Calculated properties

| compound | space group | theory | remark | computed bandgap [eV] |
|---|---|---|---|---|
| orthorhombic Ag$_{2}$SbSe$_{3}$ | Cmc2$_{1}$ | HSE | - | 0.00 |
| monoclinic Rb$_{2}$MgBr$_{4}$ | P2$_{1}$/m | HSE | - | 5.31 |
| monoclinic K$_{2}$HoScTe$_{4}$ | P2/m | r²SCAN+rVV10 | 4f levels left out | 1.25 |
| orthorhombic Zr$_{2}$AgAuHg$_{4}$ | Amm2 | r²SCAN+SOC | - | 0.00 |
| tetragonal Sc$_{5}$CoRh$_{4}$ | P4/mmm | r²SCAN | - | 0.00 |
| Sr3CoNb2O9 | C2/m | HSE | - | 3.00 |
| monoclinic AlGa$_{3}$N$_{3}$As | Cm | BEEF-vdW | - | 0.00 |
| hexagonal Cs$_{2}$NaSb | P6$_{3}$/mmc | HSE | - | 1.06 |
| trigonal MgZrN$_{2}$ | P3m1 | HSE | - | 3.33 |
| tetragonal Th$_{4}$Ge$_{3}$Bi | I4/mmm | r²SCAN+rVV10 | - | 0.00 |
| triclinic LaAg$_{2}$ZnF$_{8}$ | P$\bar{1}$ | r²SCAN | - | 0.00 |
| orthorhombic Hg$_{2}$BeTe$_{3}$ | Imm2 | HSE | - | 0.93 |